Calculations on Li₂TaNbO₆ (C2, No. 5) with DFT-r2SCAN yield a conventional cell volume of 240.4 Å³, a number of formula units Z of 2 and a volume per atom of 12.02 Å³.

Calculations on MgS₅Cl₄ (P1, No. 1) with r2SCAN+rVV10 yield a unit-cell volume (20 atoms) of 512.0 Å³.

Calculations on TlTeS₂ (C2/m, No. 12) with DFT-PBE yield a conventional cell volume of 436.3 Å³ and a number of formula units Z of 4.

With AM05, we obtain for NaLuRuH₆ (F4̄3m, No. 216) a conventional cell volume (36 atoms) of 321.9 Å³.

With SevenNet-l3i5 (machine-learned potential), we obtain for MgZnTe₂ (P3m1, No. 156) a conventional cell volume of 256.7 Å³, a number of atoms in the cell of 8 and a volume per atom of 32.08 Å³.

Calculations on Y2ONCl (I-4m2) with r2SCAN+D4 yield a unit cell volume of 194.2 Å³ and a number of atoms in the cell of 10.

With HSE06+D3, we obtain for B17AsN18 (P3m1) a volume of the conventional unit cell (Z = 1) of 370.4 Å³.

Calculations on SBr₃ (Cm, No. 8) with HSE06+D3 yield a cell volume (Z = 4) of 517.6 Å³.

With DFT-r2SCAN, we obtain for GeB (Iba2, No. 45) a unit cell volume (16 atoms) of 212.2 Å³.

Calculations on Rb₇Na₄CaCe₄F₂₄ (P1, No. 1) with r2SCAN+U yield a unit-cell volume (Z = 1) of 734.0 Å³.

With DFT-PBEsol, we obtain for Li₄BaAs₂ (R3̄m, No. 166) a volume of the unit cell (hexagonal axes, 21 atoms) of 421.9 Å³ and a volume per atom of 20.09 Å³.

With DFT-r2SCAN, we obtain for YCrF₆ (R3̄, No. 148) (remark: doubtful: two programs disagree under PBEsol) a volume of the conventional unit cell (hexagonal axes, 24 atoms) of 405.5 Å³ and a volume per atom of 16.89 Å³.